MnCo2GaN (space group P4/mmm)
functional: r2SCAN
Fermi-level density of states: 0.52 per eV per atom

CuGa8Zn2 (space group P4/mmm)
functional: r2SCAN
Fermi-level density of states: 0.34 per eV per atom

La2MgNi9 (space group R3m)
functional: r2SCAN
Fermi-level density of states: 0.72 per eV per atom

Ba3C3N3Ru (space group P6_3/m)
functional: r2SCAN
Fermi-level density of states: 0.21 per eV per atom

As4HfNiPd3TiZr (space group Pm)
functional: r2SCAN
Fermi-level density of states: 0.11 per eV per atom

MoP2V (space group Pmc2_1)
functional: r2SCAN
Fermi-level density of states: 0.46 per eV per atom

HfSiTe (space group P4/nmm)
functional: r²SCAN+rVV10
Fermi-level density of states: 0.21 per eV per atom

Ni2RhSb6 (space group P-31m)
functional: r2SCAN
Fermi-level density of states: 0.28 per eV per atom

rock-salt CPa
functional: r2SCAN
Fermi-level density of states: 0.77 per eV per atom

AgLa2Si3 (space group Imm2)
functional: r2SCAN
Fermi-level density of states: 0.49 per eV per atom

Ba3Bi4Pd4 (space group Pmmm)
functional: r²SCAN+rVV10
Fermi-level density of states: 0.29 per eV per atom

Ga2MgSc3 (space group P4/mmm)
functional: r2SCAN
Fermi-level density of states: 0.56 per eV per atom